Within r²SCAN+rVV10, non-crystalline boron silicon oxynitride (B0.5Si0.5O1.5N0.167) (remark: a learned potential made the glass; the cells have voids) is found to have a harmonic phonon specific heat at 100 K of 0.286 J/g·K, a harmonic phonon specific heat at 150 K of 0.438 J/g·K, a harmonic phonon specific heat at 200 K of 0.572 J/g·K, a harmonic phonon specific heat at 250 K of 0.690 J/g·K, a harmonic phonon specific heat at room temperature of 0.792 J/g·K and a harmonic phonon specific heat at 400 K of 0.956 J/g·K.
amorphous Si50Na35Li15 oxide was studied in r²SCAN+rVV10 (remark: a learned potential made the glass), where its harmonic phonon specific heat at 100 K equals 0.363 J/g·K, its harmonic phonon specific heat at 150 K equals 0.540 J/g·K, its harmonic phonon specific heat at 200 K equals 0.677 J/g·K, its harmonic phonon specific heat at 250 K equals 0.785 J/g·K, its harmonic phonon specific heat at room temperature equals 0.872 J/g·K and its harmonic phonon specific heat at 400 K equals 0.998 J/g·K.
Within r²SCAN+rVV10, non-crystalline boron-carbon-nitrogen-hydrogen (20 at.% B, 12 at.% C, 18 at.% N and 50 at.% H, density 1.810 g/cm³) (remark: a learned potential made the glass; the glass is under strong stress) is found to have a harmonic phonon specific heat at 500 K of 1.94 J/g·K and a harmonic phonon specific heat at 600 K of 2.21 J/g·K.
amorphous Zn80Si20 oxide was studied in r²SCAN+rVV10 (remark: a learned potential made the glass), where its harmonic phonon specific heat at 500 K equals 0.627 J/g·K and its harmonic phonon specific heat at 600 K equals 0.649 J/g·K.
Within r²SCAN+rVV10, amorphous Zn73Hf19In8 oxide (remark: a learned potential made the glass) is found to have a harmonic phonon specific heat at 500 K of 0.460 J/g·K and a harmonic phonon specific heat at 600 K of 0.473 J/g·K.
non-crystalline Hf0.55Si0.34Al0.11O1.94 was studied in r²SCAN+rVV10 (remark: a learned potential made the glass), where its harmonic phonon specific heat at 500 K equals 0.440 J/g·K and its harmonic phonon specific heat at 600 K equals 0.460 J/g·K.
Within r²SCAN, a-Fe0.78P0.17W0.05 (remark: a learned potential made the glass) is found to have a harmonic phonon specific heat at 100 K of 0.228 J/g·K, a harmonic phonon specific heat at 150 K of 0.307 J/g·K, a harmonic phonon specific heat at 200 K of 0.350 J/g·K, a harmonic phonon specific heat at 250 K of 0.374 J/g·K, a harmonic phonon specific heat at room temperature of 0.389 J/g·K and a harmonic phonon specific heat at 400 K of 0.405 J/g·K.
amorphous Ti49Ta31Al20 oxide was studied in r²SCAN+rVV10 (remark: a learned potential made the glass), where its harmonic phonon specific heat at 100 K equals 0.171 J/g·K, its harmonic phonon specific heat at 150 K equals 0.270 J/g·K, its harmonic phonon specific heat at 200 K equals 0.351 J/g·K, its harmonic phonon specific heat at 250 K equals 0.413 J/g·K, its harmonic phonon specific heat at room temperature equals 0.461 J/g·K and its harmonic phonon specific heat at 400 K equals 0.524 J/g·K.